Computed values

Q: What does r²SCAN+rVV10 give for K₃CeTb₂S₆ (C2/m)?
A: The separation of the two highest valence bands in the VBM spin channel is 1.99 eV and the energy separation between the spin-up and spin-down valence-band maxima is 1.97 eV.

Task: estimate the r2SCAN result for a (001)-oriented surface of AgPdF₅ (Immm) (top layer F, then AgPdF₃).
Answer: E_vac − EF 8.36 eV

Task: estimate the HSE06 result for a neutral O interstitial in Ti5TaC5 (P-1) (33-atom cell, from the pure elements) (remark: doubtful: it includes the strain energy of another functional's geometry).
Answer: defect formation energy -5.39 eV

Q: What does rev-vdW-DF2 give for MoCl₄ (C2/m)?
A: The cell volume per atom is 22.6 Å^3/atom.

Task: estimate the r2SCAN result for Y₂PdPtIn₄ (Amm2).
Answer: absorption cross section per particle volume (C_abs/V) for a small sphere immersed in water, 400 to 700 nm 17 μm²/μm³ and absorption cross section per particle volume (C_abs/V) for a small sphere immersed in water, 700 to 1350 nm 5.5 μm²/μm³

Q: What does HISS give for YNiO₂ (P4/mmm) (fixed LaNiO₂ cell)?
A: The density of states within about 0.2 eV of the Fermi energy is 0.031 states/eV per atom and the electron spin polarization in an energy window around EF is 71.24 %.

Task: estimate the r2SCAN result for a (011)-oriented surface of VFeAs₂ (P2₁/m).
Answer: surface energy γ 1.14 J/m^2

Task: estimate the r²SCAN+rVV10 result for Mg(0001) on SiC(10−10) (4H structure) (remark: this method failed its lab check).
Answer: W_sep 2.45 J/m^2, min(W_sep, 2γ_metal) 1.33 J/m^2 and contact angle (CA) 0 °

Task: estimate the r²SCAN+U shifted to the HSE06 gap result for Rb₃U₄O₁₂ (R3̄m).
Answer: threshold energy for direct absorption of 1 per micrometer 4.47 eV, theoretical energy difference ΔE (absorption onset minus band gap) 1.50 eV, threshold energy for direct absorption of 10 per micrometer 4.56 eV, linear absorption coefficient (direct transitions, 589 nm) 0.00 per μm and ideal PCE at 0.5 μm absorber thickness (direct transitions only) 0.2 %

Task: estimate the r2SCAN result for KYP₂O₇ (Cmcm).
Answer: number of electrons in occupied 3p states per K atom 6.0, normalized first moment of the occupied K 3p projected density of states about the VBM -11.48 eV, number of electrons in occupied 4d states per Y atom 1.1, normalized first moment of the occupied Y 4d projected density of states about the VBM -3.29 eV, number of electrons in occupied 3p states per P atom 1.1 and normalized first moment of the occupied P 3p projected density of states about the VBM -4.88 eV

Task: estimate the r²SCAN+U result for Cu2Ti3O8 (C2/m).
Answer: r2SCAN+U BTE phonon MFP at 50% thermal conductivity accumulation at 300 K 14.7 nm and 4-phonon to total scattering rate ratio τ_4ph⁻¹/τ_tot⁻¹ for heat-carrying modes (phonon BTE, r2SCAN+U, 300 K) 12.1 %

Q: What does r²SCAN+U give for a (100)-oriented surface of Ni₂SiO₄ (Fd3̄m)?
A: The surface energy γ is 1.62 J/m^2.

Q: What does r2SCAN give for La2TiAu4O2 (P21/m)?
A: The density is 11.08 g/cm^3, the decomposition energy (negative if stable) is 59 meV/atom, the E_coh is 5.27 eV per atom and the N(EF) is 0.34 per eV per atom.

Task: estimate the r2SCAN result for CsCr₃V₂Se₈ (C2/m).
Answer: energy above the convex hull 0.0 meV/atom, E_coh 3.92 eV per atom and density 5.49 g/cm^3

Task: estimate the r2SCAN result for Mg₂Ti₂Ir₃ (R3̄m).
Answer: imaginary part of the dielectric constant due to interband transitions at 0.5 eV 62, imaginary part of the dielectric constant due to interband transitions at 0.75 eV 54, imaginary part of the dielectric constant due to interband transitions at 1 eV 34, imaginary part of the dielectric constant due to interband transitions at 1.25 eV 27, imaginary part of the dielectric constant due to interband transitions at 1.5 eV 20 and imaginary part of the dielectric constant due to interband transitions at 2 eV 15

Q: What does HSEsol give for TaRhIrAl (Pmmm)?
A: The frequency of the lowest Γ-point optical mode (negative values denote imaginary frequencies) is 16.81 1/cm.

Task: estimate the HSE06 result for Pb₂NiWO₆ (Fm3̄m).
Answer: maximum absolute site-projected moment within Ni spheres 1.74 μB

Task: estimate the r2SCAN result for K₂Cd(SeO₃)₂ (R3̄m).
Answer: zz component of the Se electric-field-gradient tensor in its principal axis system -33.5 ×10²¹ V/m², EFG asymmetry parameter η at the Se site 0.00, zz component of the O electric-field-gradient tensor in its principal axis system 13.2 ×10²¹ V/m², EFG asymmetry parameter η at the O site 0.14, unsigned quadrupole coupling constant (QCC) of O 8.18 MHz and position of the highest-frequency peak in the oxygen NQR spectrum 2.44 MHz

Task: estimate the r2SCAN result for DyNiGe (Pnma).
Answer: dNN(Ni–Ge) 2.43 angstrom and dNN(Dy–Ni) 2.89 angstrom

Q: What does r2SCAN give for Y₅Rh₂Te (I4/mcm)?
A: The shear modulus of elasticity is 19.3 GPa, the modulus of elasticity is 52.6 GPa, the ν is 0.36, the density is 6.36 g/cm^3, the bulk modulus −V(∂P/∂V) is 63.0 GPa and the AU is 2.2.

Q: What does r²SCAN+U give for the (010) surface of MnP2O7 (P21/c) (ending in O over O, from the bulk band edges)?
A: The surface electron affinity χ is 6.50 eV.

Task: estimate the r²SCAN+rVV10 result for Ta₂Sn₃S₆Se₄ (P3m1).
Answer: ΔEf -0.70 eV per atom

Task: estimate the r2SCAN result for Rb₂B₁₂H₁₂ (Fm3̄).
Answer: electron polaron coupling constant α 3.15, electron polaron binding energy 58 meV, e⁻ polaron eff. mass 1.1 mₑ and average ħω_LO 18 meV

Q: What does r²SCAN+rVV10 give for C₇H₁₃BCl₃NTi (P2₁)?
A: The unsigned quadrupole coupling constant (QCC) of Ti is 13.1 MHz, the position of the highest-frequency peak in the titanium NQR spectrum is 2.59 MHz, the zz component of the B electric-field-gradient tensor in its principal axis system is 2.92 ×10²¹ V/m², the EFG asymmetry parameter η at the B site is 0.74, the unsigned quadrupole coupling constant (QCC) of B is 2.86 MHz and the position of the highest-frequency peak in the boron NQR spectrum is 1.56 MHz.